First-principles data

Within TM, Mn2Co5Pt in P4mm (remark: another spin order may be lower) is found to have a magnetic moment of 15.74 μB/formula unit.
HfS2 (hafnium disulfide) in P63/mmc was studied in optB86b-vdW, where its net magnetic moment equals 0.00 μB per formula unit.
Within r2SCAN meta-GGA, Ba5B4O10F2 in C2/c is found to have a net moment of 0.00 μB/formula unit.
Within r2SCAN meta-GGA, Ag2GeO3 (silver metagermanate) in P212121 is found to have a net magnetic moment per formula unit of 0.00 μB.
Within HSE06 hybrid DFT, LiBaCaNbO5 in P4/nmm is found to have a net moment per formula unit of 0.00 μB.
Within DFT-LDA, Mn5Pb in Cmmm (remark: another spin order may be lower) is found to have a total spin moment of 3.36 μB per formula unit.
Ag2RuBr6 in Fm-3m was studied in PBEsol+SOC (remark: not the ground state), where its total magnetic moment equals 1.93 μB per formula unit.
Within r2SCAN+rVV10, K2O2 (potassium peroxide) in Cmce is found to have a magnetic moment of 0.00 μB/formula unit.
CdCO3 (cadmium carbonate) in R3m was studied in r2SCAN meta-GGA, where its magnetic moment equals 0.00 μB per formula unit.
Rb3Lu2Cl9 in P-3m1 was studied in r2SCAN+rVV10, where its total spin moment per formula unit equals 0.00 μB.
Bi3AsS3 in R3m was studied in r2SCAN meta-GGA, where its magnetic moment per formula unit equals 0.00 μB.
SrRuO3 in I4/mcm was studied in BEEF-vdW, where its net magnetic moment equals 2.01 μB/formula unit.
CsCuMnF6 in C2/c was studied in r2SCAN+U, where its total magnetic moment equals 0.00 μB per formula unit.
CsAmCl3 in P4/mbm was studied in r2SCAN+rVV10, where its total spin moment equals 7.0 μB per formula unit.
Within r2SCAN meta-GGA, NiAs-type AlAs in P63/mmc is found to have a total spin moment per formula unit of 0.00 μB.
Within r2SCAN meta-GGA, Ti2NbC3 in Immm is found to have a net moment of 0.00 μB per formula unit.
PbRuO3 in Pm-3m was studied in DFT (PBE) (remark: another spin order may be lower), where its total magnetic moment equals 1.85 μB/formula unit.
GaZr31N32 in Pm-3m was studied in r2SCAN meta-GGA, where its total spin moment equals 0.00 μB per formula unit.
Within r2SCAN+U, K3MgCo2F9 in P4/mmm is found to have a net moment of 0.00 μB/formula unit.
Within DFT (PBE), Hg2CdSe2Cl2 in I212121 is found to have a total magnetic moment of 0.00 μB/formula unit.
Within DFT (PBEsol), WMn2Ga in P4/mmm (remark: another spin order may be lower) is found to have a net magnetic moment per formula unit of 0.58 μB.
ScZr3Pd8Pt4 in I4/mmm was studied in r2SCAN meta-GGA, where its net moment equals 0.00 μB/formula unit.
Within r2SCAN+U, Li2Mn(AsO4)(CO3) in P21/m is found to have a magnetic moment per formula unit of 0.00 μB.
Within r2SCAN+rVV10, NaPaNpSe4 in Imma is found to have a total magnetic moment of 5.00 μB per formula unit.
ZnFeAl2Te6 in P1 was studied in r2SCAN+rVV10, where its net magnetic moment equals 0.01 μB per formula unit.
orthorhombic lanthanum tantalate was studied in r2SCAN+rVV10, where its total magnetic moment per formula unit equals 0.00 μB.
ZrMo3Fe3Ge6 in Cmm2 was studied in DFT (PBEsol) (remark: not the ground state), where its net moment per formula unit equals 7.26 μB.
Within DFT (PBEsol), Mn6ZnB6 in Cmmm (remark: the magnetic order is undecided) is found to have a total spin moment of 0.00 μB/formula unit.
Rb5AgP2 in Immm was studied in r2SCAN meta-GGA, where its total magnetic moment per formula unit equals 0.00 μB.
Within r2SCAN+rVV10, In2GeTe in I-42d is found to have a magnetic moment of 0.00 μB per formula unit.
Within r2SCAN+U, Rb2NaFeO4 in C2 is found to have a net magnetic moment of 0.00 μB per formula unit.
Within r2SCAN meta-GGA, Pd5Ni4 in Immm is found to have a magnetic moment of 5.30 μB/formula unit.